Computed values

r2SCAN+rVV10 run on hexagonal MoC(10-10) deposited on cubic PbS(100) finished: minimum interfacial distance = 1.77 Å, interface dipole = 1.35 eV
r2SCAN run on BaRh2Si2 [Fddd] finished: ⟨ε2^inter⟩ (800–2500 nm) = 24
r2SCAN with HSE06 band edges run on sulvanite-type copper niobium sulfide, Ti-on-Nb substitution, at the allowed chemical potentials that minimize its formation energy finished: energy of formation for net charge 0 with the electron chemical potential at the VBM = 0.72 eV, energy of formation for net charge -1 with the electron chemical potential at the VBM = 1.01 eV
r2SCAN run on PtGeTe [P213] finished: rms atomic displacement of platinum per Cartesian direction at 0 K = 0.028 Å, rms atomic displacement of germanium per Cartesian direction at 0 K = 0.038 Å, rms atomic displacement of tellurium per Cartesian direction at 0 K = 0.032 Å
r2SCAN run on Ni2YLaGe2 [#164] finished: real part ε1 of the complex permittivity for 633 nm light = -6.2, imaginary part of the relative permittivity at 633 nm = 9.9
r2SCAN with spin–orbit coupling run on C6H14ClNO3Zn [P-1] finished: electronic band gap at the r2SCAN+SOC level = 5.35 eV
r2SCAN+rVV10 run on RbFrTe4 [#123] finished: formation enthalpy = -0.67 eV atom⁻¹
r2SCAN+U run on CuAgRb2F6 [#225] finished: largest on-site spin moment (sphere-integrated) = 1.03 Bohr magnetons
r2SCAN run on CuPd3Sr2Si4 [#115] finished: ⟨q_Bader⟩(Sr) = 1.38 e, ⟨q_Bader⟩(Pd) = -1.03 e, ⟨q_Bader⟩(Cu) = -0.22 e, ⟨q_Bader⟩(Si) = 0.14 e
HSE06 run on defect chalcopyrite Al2HgSe4 [#82], antisite Al on the Hg sublattice (remark: further charges may be stable) finished: (1+/0) donor level above the valence band = 2.39 eV, (1+/0) donor level below the conduction band = 0.02 eV
r2SCAN+U run on Li3FeF6 [Pna21] finished: K/μ = 1.88, longitudinal acoustic velocity = 5.77 km s⁻¹, transverse acoustic velocity = 3.22 km s⁻¹, mean acoustic wave velocity = 3.59 km s⁻¹, ΘD = 495 K, minimum lattice thermal conductivity κ_min = 1.5 W/(m·K)
r2SCAN+rVV10 run on CuAu-ordered InGaSb2 [P-4m2] (remark: may be too low, without LO-TO splitting) finished: phonon cut-off frequency ν_max = 216 cm^-1